1. LiGeBO4 in I-4, no. 82: DFT-r2SCAN K/μ 1.55, longitudinal elastic wave velocity (vl) 7.05 km s⁻¹, transverse speed of sound 4.16 km s⁻¹, average elastic wave velocity vm 4.61 km s⁻¹, Debye characteristic temperature 637 K, amorphous limit of the lattice thermal conductivity 1.8 W/mK
2. YCrOSe2 in C2/m, no. 12: DFT-r2SCAN K/μ 1.86, longitudinal elastic wave velocity (vl) 5.39 km s⁻¹, transverse speed of sound 3.02 km s⁻¹, average elastic wave velocity vm 3.36 km s⁻¹, Debye characteristic temperature 384 K, amorphous limit of the lattice thermal conductivity 0.94 W/mK
3. Sc5Co4Ag in P4/mmm, no. 123: DFT-r2SCAN (remark: metallic, and in good metals electrons carry most of the heat) K/μ 1.67, longitudinal elastic wave velocity (vl) 5.44 km s⁻¹, transverse speed of sound 3.14 km s⁻¹, average elastic wave velocity vm 3.48 km s⁻¹, Debye characteristic temperature 408 K, amorphous limit of the lattice thermal conductivity 1.0 W/mK
4. C13H24OS2 in P2_1, no. 4: r²SCAN+rVV10 K/μ 1.95, longitudinal elastic wave velocity (vl) 3.82 km s⁻¹, transverse speed of sound 2.11 km s⁻¹, average elastic wave velocity vm 2.35 km s⁻¹, Debye characteristic temperature 347 K, amorphous limit of the lattice thermal conductivity 1.1 W/mK